First-principles data

Task: estimate the r2SCAN result for ordered Sr0.5Ca0.5Ge2 in F-43m.
Answer: main component V_zz of the EFG tensor at Sr 0.00 ×10²¹ V/m², main component V_zz of the EFG tensor at Ca 0.00 ×10²¹ V/m², main component V_zz of the EFG tensor at Ge 5.63 ×10²¹ V/m², Ge quadrupolar asymmetry parameter η_Q 0.00, absolute value of eQV_zz/h at the germanium nucleus 26.7 MHz and highest pure quadrupole resonance frequency of germanium 4.45 MHz

Task: estimate the HSE06 result for C14H19NO2 in P2_1.
Answer: computed lowest direct bandgap 4.34 eV and computed band gap with SOC 4.34 eV

Task: estimate the PBEsol result for MoAlN2 in I4_1/amd.
Answer: frequency of the lowest Γ-point optical mode (negative values denote imaginary frequencies) -125.0 cm⁻¹

Q: What does r2SCAN+U give for Li4CoMn3O8 in C2/m?
A: The m*_DOS (electrons) is 1.5 m_0, the 300 K effective density of conduction-band states N_C is 4.6e+19 per cm³, the energy separation to the next conduction band of the same spin is 0.58 eV, the energy separation to the opposite-spin conduction band minimum is 1.07 eV, the m_h* is 1.9 m_0 and the density of states effective mass of holes is 1.3 m_0.

Q: What does r2SCAN with HSE06 band edges give for a VRh/GaAs (110) stack (remark: this method failed its lab check)?
A: The Φ_Bn is 0.60 eV and the Φ_Bp is 0.63 eV.

Q: What does r2SCAN+rVV10 with dielectric-dependent hybrid r2SCAN band edges give for a film of InP (110) on ZnSnAs2 (110) (remark: not checked against measurements)?
A: The valence band lineup (InP measured from ZnSnAs2) is -0.54 eV and the conduction band lineup (InP measured from ZnSnAs2) is 0.37 eV.

Q: What does r2SCAN+U+rVV10 give for Ni(NH3)6(I3)2 in C2/c?
A: The main component V_zz of the EFG tensor at Ni is 1.31 ×10²¹ V/m², the Ni quadrupolar asymmetry parameter η_Q is 0.02, the absolute value of eQV_zz/h at the nickel nucleus is 5.12 MHz and the highest pure quadrupole resonance frequency of nickel is 2.56 MHz.

Q: What does r2SCAN give for WIr2Pt in Ama2?
A: The plasma energy is 3.28 eV, the root-mean-square Fermi velocity is 3.15 ×10⁵ m/s, the bulk resistivity × electron mean free path is 15.6 ×10⁻¹⁶ Ω m², the minimum plasma energy ħω_p is 2.78 eV, the ω_p,max is 3.61 eV and the resistivity scaling figure of merit ρλ for the best axis is 13.5 ×10⁻¹⁶ Ω m².

Q: What does r2SCAN+rVV10 shifted to the HSE06 gap give for C12H10Cl2CsN2O4 in P-1?
A: The computed absorption onset relative to the band gap is 0.01 eV, the photon energy hν at the 10 per micron onset of direct absorption is 0.78 eV, the α_dir(589 nm) is 0.059 per μm and the ideal PCE at 0.5 μm absorber thickness (direct transitions only) is 17.0 %.

Task: estimate the r2SCAN+D3(BJ) result for a sheet of Bi2In3SbTe9 in Cm (2 layers).
Answer: energy of cleavage 0.31 J/m^2

Task: estimate the r2SCAN result for Hf2AuB3 in Cmcm.
Answer: volumetric mass density 13.60 g/cm³, decomposition energy ΔE_d (compound minus competing phases) 60 meV atom⁻¹, E_coh 6.68 eV/atom and density of states at the Fermi level 0.17 per eV per atom

Q: What does vdW-DF2 give for C4H8N10S8 in P-1 (remark: doubtful)?
A: The directionally averaged hole effective mass (harmonic mean) is 3.442 m_0.

Task: estimate the r2SCAN+rVV10 result for ordered Rb0.5Li0.5CeSe2 in Cmcm.
Answer: selenium 4p band centre (filled states only, valence band top at zero) -2.64 eV

Task: estimate the r2SCAN result for Ru3Ir7 in C2/m.
Answer: interband ε_2 at 0.5 eV 74, interband ε_2 at 0.75 eV 57, interband ε_2 at 1 eV 50, interband ε_2 at 1.25 eV 43, interband ε_2 at 1.5 eV 43 and interband ε_2 at 2 eV 40

Q: What does r2SCAN give for Cu2SbTe in P-6m2?
A: The electronic density of states N(E_F) with SO coupling is 0.43 per eV per atom.

Q: What does r2SCAN give for Sc2IrGa5 in I4/mmm?
A: The mean net atomic charge of Sc from Bader analysis is 1.47 e, the mean net atomic charge of Ir from Bader analysis is -1.44 e and the mean net atomic charge of Ga from Bader analysis is -0.30 e.

Q: What does r2SCAN give for K3Cu3P2 in R-3m (at 300 K)?
A: The median mean free path Λ of thermal energy carriers is 11 nm, the median group velocity of heat-carrying phonons is 2.3 km s⁻¹ and the median lifetime of heat-carrying phonons is 4.5 ps.

Task: estimate the r2SCAN+U result for Ag2PbPuBr8 in P-1.
Answer: E_f -1.06 eV/atom

Task: estimate the r2SCAN+U result for Li3Mn3TiO8 in P-1.
Answer: width of the fully spin-polarized energy window below the VBM 0.34 eV and energy separation between the spin-up and spin-down conduction band minima 0.02 eV

Task: estimate the r2SCAN result for La4ZnN2 in Cmcm.
Answer: main component V_zz of the EFG tensor at N 1.23 ×10²¹ V/m², N quadrupolar asymmetry parameter η_Q 0.42, absolute value of eQV_zz/h at the nitrogen nucleus 0.609 MHz and highest pure quadrupole resonance frequency of nitrogen 0.521 MHz

Task: estimate the r2SCAN with HSE06's shift result for melt-quenched amorphous As35Te60Se5 (at.%) (remark: a learned potential made the glass; this method failed a lab check: Tauc gap, between like materials).
Answer: computed Tauc gap energy E_T 0.690 eV

Task: estimate the r2SCAN+D3(BJ) result for the (001) surface of ScSbO4 in P2_1/c (7.9 Å film).
Answer: surface electron affinity (EA) 4.37 eV

Task: estimate the PET-MAD-S 1.6 (machine-learned potential) result for AlB2-type zirconium diboride in P6/mmm (+3% shear strain between [0001] and [1-100]) (remark: without LO-TO splitting).
Answer: top zone-centre optical mode 690 cm⁻¹

Task: estimate the r2SCAN+rVV10 result for La2GaSiBr2 in P3m1.
Answer: volume 28.1 A^3/atom

Task: estimate the Stillinger-Weber (force field) result for Zn5S3Te2 in C2.
Answer: volume 23.3 A^3/atom

Q: What does r2SCAN give for CuZn(SO4)2 in P21/c?
A: The volume is 11.5 A^3/atom.

Task: estimate the r2SCAN+rVV10 result for CaC8O4F4·4H2O in P2_1/m.
Answer: F 2p PDOS per atom integrated over occupied states 5.3 and fluorine 2p band centre (filled states only, valence band top at zero) -5.77 eV

Task: estimate the r2SCAN shifted to the HSE06 gap result for RbAcNb2O7 in P4/mmm.
Answer: refractive index n (λ → ∞) 2.00, ε_∞ 4.00, n(589 nm) 2.05, long-wavelength refractive-index anisotropy 0.038, birefringence at 589 nm 0.032 and Abbe number V_d 31

Task: estimate the r2SCAN+U result for MnSO4 (manganese(II) sulfate) in Pmn2_1 (at 600 K).
Answer: cubic force at classical thermal amplitudes (% of harmonic) 19, 4ph percentage of the scattering rate of heat-carrying modes 22 and percent of lattice heat conduction due to interband phonon tunneling 30

Q: What does r2SCAN give for Ru4PdGa5 in P4/mmm?
A: The rigidity modulus is 90.9 GPa, the E is 238 GPa, the negative ratio of transverse to axial strain is 0.31, the volumetric mass density is 10.5 g/cm³, the bulk modulus (K) is 209 GPa and the universal anisotropy index (5G_V/G_R + K_V/K_R − 6) is 0.08.

Q: What does r2SCAN+rVV10 and r2SCAN give for BaAsSe3 in P21/c?
A: The electron Fröhlich coupling constant is 2.77, the electron polaron binding energy is 47 meV, the hole Fröhlich coupling constant is 2.19, the hole polaron binding energy is 36 meV and the polaron-renormalised hole mass is 2.3 m_0.

Q: What does r2SCAN give for GdP5 in P2_1/m?
A: The one-dimensional r.m.s. amplitude of vibration of gadolinium atoms at 0 K is 0.035 angstrom and the one-dimensional r.m.s. amplitude of vibration of phosphorus atoms at 0 K is 0.049 angstrom.